r2SCAN with spin–orbit coupling gives SbTe (space group P-3m1) (remark: The undoped crystal's own electrons and holes change the coefficient by 10 μV/K or more up to 10¹⁹ per cm³ at 300 K, up to 10²⁰ at 600 K and up to 10²⁰ at 900 K, and the second set's often at heavier doping and lower temperature too. Those values hang on the overlap, and on giving electrons and holes the same relaxation time. r2SCAN can close a real gap. HSE06 gives these bands no gap) a undoped conductivity over relaxation time (300 K) of 6.1 ×10¹⁸ per Ω m s, a undoped conductivity over relaxation time (600 K) of 7.4 ×10¹⁸ per Ω m s and a undoped conductivity over relaxation time (900 K) of 10 ×10¹⁸ per Ω m s.
r2SCAN with spin–orbit coupling gives Ag1 Ga1 Mg1 Se3 (space group Cm, No. 8) (remark: The undoped crystal's own electrons and holes change the coefficient by 10 μV/K or more up to 10¹⁹ per cm³ at 900 K, and the second set's often at heavier doping and lower temperature too. Those values hang on the gap, and on giving electrons and holes the same relaxation time. r2SCAN usually makes a gap too narrow. HSE06 gives these bands a gap of 1.30 eV) a undoped conductivity over relaxation time (600 K) of 0.0033 ×10¹⁸ per Ω m s and a undoped conductivity over relaxation time (900 K) of 0.069 ×10¹⁸ per Ω m s.